Simulation summary

[HSE06 + spin-orbit coupling] zinc telluride in P6422, n-type carriers: Seebeck coefficient at 900 K (doping 1e+18 per cm³) = -540 μV/K, Seebeck coefficient at 900 K (doping 1e+19 per cm³) = -346 μV/K, Seebeck coefficient at 900 K (doping 1e+20 per cm³) = -177 μV/K
[r²SCAN] Sr2Pd4ZnGe3 in P-4m2: mean Bader charge (Sr) = 1.42 e, mean Bader charge (Pd) = -0.72 e, mean Bader charge (Zn) = 0.24 e, mean Bader charge (Ge) = -0.06 e
[r2SCAN+rVV10 with HSE06 band edges] GaP(110) grown on Rb2S3(100): valence offset (film less substrate) = 0.72 eV, conduction offset (film less substrate) = 0.54 eV
[r2SCAN+rVV10] interface between Cr(110) and N-terminated Ti3AlN(111) (antiperovskite type): work of separation = 4.12 J/m², work of adhesion (at most twice the metal's surface energy) = 4.12 J/m², contact angle = 72 degrees, spacing = 1.20 Å
[r²SCAN] Na3NdAs in P4/nmm (remark: 4f moments left out): magnetic moment = 0.00 μB per atom
[DFT-LDA] TiNbVW in F-43m, at 4.5 GPa: volume = 14.7 Å³ per atom
[r2SCAN+rVV10 and r2SCAN] Zn3InAlSe6 in R3: electron Frohlich coupling = 0.510, electron polaron binding = 14 meV, electron polaron mass = 0.19 m_e, hole Frohlich coupling = 1.29, hole polaron binding = 37 meV, mean longitudinal polar phonon = 28 meV
[GGA-PBEsol] Y2CoPt in P4/mmm: elastic constant C12 = 57.19 GPa, elastic constant C13 = 86.89 GPa, elastic constant C33 = 173.9 GPa, elastic constant C44 = 39.84 GPa, largest spin moment on one atom = 0.736 μB, Poisson's ratio (Hill average) = 0.326